Calculated properties

ordered YMg₀.₅Zn₀.₅ (P4/mmm, tetragonal) | r²SCAN | ΔE_hull 5 meV per atom | atomization energy per atom 3.10 eV/atom | total density of states (TDOS) at EF 1.00 per eV per atom | band value of the electronic specific heat coefficient 4.74 mJ/(mol K²) | D_calc 4.41 g/cm3
Hf2Ru3Sn (P4/mmm) | r²SCAN | ΔE_hull 92 meV per atom | atomization energy per atom 6.46 eV/atom | total density of states (TDOS) at EF 0.23 per eV per atom | band value of the electronic specific heat coefficient 3.24 mJ/(mol K²) | D_calc 12.91 g/cm3 | ΔEf with SOC -0.657 eV/atom
YMn₂P₂ (I4/mmm, tetragonal) | PBEsol+DMFT | γ 23.365 mJ/(mol K²)
Pd5Zn6 (Immm) | r²SCAN | ΔE_hull 37 meV per atom | atomization energy per atom 3.18 eV/atom | total density of states (TDOS) at EF 0.31 per eV per atom | band value of the electronic specific heat coefficient 8.1 mJ/(mol K²) | D_calc 9.51 g/cm3
La₂NiCu₃Sn₄ (P-4m2, tetragonal) | r²SCAN | ΔE_hull 27 meV per atom | atomization energy per atom 4.23 eV/atom | total density of states (TDOS) at EF 0.46 per eV per atom | band value of the electronic specific heat coefficient 11.0 mJ/(mol K²) | D_calc 7.84 g/cm3 | ΔEf with SOC -0.505 eV/atom
3R-AgAlO₂, at 12 GPa | GGA-PBEsol | lowest ω_opt(Γ) (< 0 if imaginary) 90.92 cm-1 | linear thermal expansivity normal to the c-axis at 300 K 6.795 ×10⁻⁶ K⁻¹ | heat capacity at constant pressure (300 K) 70.60 J/(mol K) | S_298.15 65.56 J/(mol K)
Y3Mg3Ir2Al (P-62m) | r²SCAN | ΔE_hull 102 meV per atom | atomization energy per atom 4.44 eV/atom | total density of states (TDOS) at EF 0.53 per eV per atom | band value of the electronic specific heat coefficient 11.25 mJ/(mol K²) | D_calc 6.48 g/cm3 | ΔEf with SOC -0.506 eV/atom
PtSbSe (P3m1, trigonal) | r²SCAN | ΔE_hull 104 meV per atom | atomization energy per atom 3.97 eV/atom | total density of states (TDOS) at EF 0.40 per eV per atom | band value of the electronic specific heat coefficient 2.85 mJ/(mol K²) | D_calc 9.94 g/cm3 | ΔEf with SOC -0.375 eV/atom
TaNi₂Si₂ (I4/mmm, tetragonal) | PET-OMAD-S (machine-learned potential) | lowest ω_opt(Γ) (< 0 if imaginary) 137.7 cm-1 | isotropically averaged linear thermal expansion coefficient (TEC) at 300 K 8.521 ×10⁻⁶ K⁻¹ | overall Grueneisen parameter (T = 300 K) 1.827 | heat capacity at constant pressure (300 K) 109.40 J/(mol K) | S_298.15 132.00 J/(mol K)
NiSe4 (P21/c) | r2SCAN+rVV10 | ΔE_hull 77 meV per atom | atomization energy per atom 3.27 eV/atom | total density of states (TDOS) at EF 0.50 per eV per atom | band value of the electronic specific heat coefficient 5.90 mJ/(mol K²) | D_calc 5.82 g/cm3
Hf4N5 (I4/m) | r2SCAN, harmonic, at constant volume | molar heat capacity at constant volume at 298 K (harmonic, r²SCAN) 173.7 J/(mol K)
TaTe₂ (C2/m, monoclinic) | r2SCAN+rVV10 | ΔE_hull 35 meV per atom | atomization energy per atom 4.84 eV/atom | total density of states (TDOS) at EF 0.019 per eV per atom | band value of the electronic specific heat coefficient 0.15 mJ/(mol K²) | D_calc 8.76 g/cm3 | ΔEf with SOC -0.388 eV/atom; vs measured: TaTe2 (monoclinic, C2/m): density = 9.16 g/cm³
TiTa₅Pt₂ (P-4m2, tetragonal) | r²SCAN | ΔE_hull 0.0 meV per atom | atomization energy per atom 7.50 eV/atom | total density of states (TDOS) at EF 0.70 per eV per atom | band value of the electronic specific heat coefficient 13.12 mJ/(mol K²) | D_calc 16.44 g/cm3 | ΔEf with SOC -0.543 eV/atom
Ni₂TeO₆ (P4₂/mnm, tetragonal) | r2SCAN+U | ΔE_hull 69 meV per atom | total density of states (TDOS) at EF 0.17 per eV per atom | band value of the electronic specific heat coefficient 3.60 mJ/(mol K²) | D_calc 6.22 g/cm3 | ΔEf with SOC -1.032 eV/atom
LaIrSn2 (Cmcm) | r²SCAN | ΔE_hull 34 meV per atom | atomization energy per atom 5.14 eV/atom | total density of states (TDOS) at EF 0.32 per eV per atom | band value of the electronic specific heat coefficient 3.00 mJ/(mol K²) | D_calc 9.92 g/cm3 | ΔEf with SOC -0.737 eV/atom
NiGe (P2₁3, cubic) | PBEsol+DMFT | γ 1.114 mJ/(mol K²)